Simulation summary

When tetragonal Si$_{7}$C (#121) is calculated with PET-OMat-S (machine-learned potential), the average lattice thermal conductivity at 300 K is 83.24 W/m·K, the κ$_{lat}$ ⊥ c at 300 K is 88.53 W/m·K, the c-axis lattice thermal conductivity at 300 K is 72.66 W/m·K and the mean κ$_{lat}$ of the monoisotopic crystal at T = 300 K is 87.27 W/m·K.
When LiBeAs (P4/nmm) (+1.5% biaxial strain in the (100) plane) is calculated with PET-OMat-S (machine-learned potential), the average lattice thermal conductivity at 300 K is 6.108 W/m·K, the κ$_{lat}$ ⊥ c at 300 K is 7.735 W/m·K, the c-axis lattice thermal conductivity at 300 K is 2.853 W/m·K and the mean κ$_{lat}$ of the monoisotopic crystal at T = 300 K is 6.118 W/m·K.